Simulation summary

Experiment gives YbAl2 (Fd-3m) a Sommerfeld coefficient of 12 mJ/(mol K²). PBEsol with the coupling to phonons predicts that ytterbium dialuminide (Fd3̄m) has a γ of 7.69 mJ/(mol K²).

In the lab, NbN (phase not stated) shows a Sommerfeld coefficient of 2.6 mJ/(mol K²) (low-temperature specific heat). PBEsol with the coupling to phonons gives WC-type NbN (P-6m2) a γ of 0.60 mJ/(mol K²).

In the lab, Mo0.5Re0.5 (alloy) shows a Sommerfeld coefficient of 4.4 mJ/(mol K²). PBEsol with the coupling to phonons gives MoRe (Pm3̄m) a γ of 11.41 mJ/(mol K²).